DFT results

MgCd2Sn3O6 (space group P1), N substituting for O (next to 2 Cd and 2 Sn), 1 in 12
functional: rVV10
remark: doubtful: it relaxed to a cell whose proportions differ from the given one's by over 8%
net spin magnetisation per cell: 0.556 Bohr magnetons
largest local spin magnetic moment μ_spin: 0.185 Bohr magnetons

Ac2O3 (space group P-3m1), neutral Ac vacancy, 30-site supercell
functional: PBEsol
net spin magnetisation per cell: 3 Bohr magnetons
largest local spin magnetic moment μ_spin: 0.298 Bohr magnetons

FeCoSn4 (space group I422), neutral Sn vacancy, 24-atom cell
functional: PBEsol
remark: doubtful
net spin magnetisation per cell: 6.217 Bohr magnetons

Sr2TiO3F2 (space group P4/nmm), vanadium-for-Ti substitution, 12.5% V substitution
functional: r²SCAN
net spin magnetisation per cell: 1 Bohr magnetons
largest local spin magnetic moment μ_spin: 0.740 Bohr magnetons

CsKAs2P (space group Fmmm), Ge substituting for As, 1 in 12
functional: PBEsol
remark: doubtful: the moment doesn't fit the electron count, so bands are partly filled on this k-mesh
net spin magnetisation per cell: 0.691 Bohr magnetons
largest local spin magnetic moment μ_spin: 0.091 Bohr magnetons

CuSiO3 (space group Pmma), Li-for-Cu substitution, 1 of 8 replaced
functional: rVV10
remark: not the ground state
net spin magnetisation per cell: 6 Bohr magnetons
largest local spin magnetic moment μ_spin: 0.623 Bohr magnetons

ordered Mg0.5Cd0.25Zn0.25S (space group I-42m), Cu-for-Cd substitution, 1 of 4 replaced
functional: r²SCAN
net spin magnetisation per cell: 1 Bohr magnetons
largest local spin magnetic moment μ_spin: 0.457 Bohr magnetons

eta-Mn3N2, As-for-Mn substitution (5-fold site), 1 of 24 replaced
functional: HSE06
net spin magnetisation per cell: 4.932 Bohr magnetons
largest local spin magnetic moment μ_spin: 3.897 Bohr magnetons

Sr3GeO5 (space group I4/mcm), In-for-Ge substitution, 1 of 4 replaced
functional: r²SCAN
net spin magnetisation per cell: 1 Bohr magnetons
largest local spin magnetic moment μ_spin: 0.232 Bohr magnetons

SiO2 (space group Ama2), H-for-O substitution (site 1 of 3), 1 of 32 replaced
functional: PBEsol
net spin magnetisation per cell: 1 Bohr magnetons
largest local spin magnetic moment μ_spin: 0.094 Bohr magnetons

Sr2CrTaO6 (space group I4/m), neutral O vacancy (4-fold site), 30-atom cell
functional: r²SCAN
remark: not the ground state
net spin magnetisation per cell: 9 Bohr magnetons
largest local spin magnetic moment μ_spin: 2.826 Bohr magnetons

La2ScAlO6 (space group P21/c), Sr-for-Sc substitution, 1 of 4 replaced
functional: r²SCAN+D3(BJ)-ATM
net spin magnetisation per cell: 1 Bohr magnetons
largest local spin magnetic moment μ_spin: 0.119 Bohr magnetons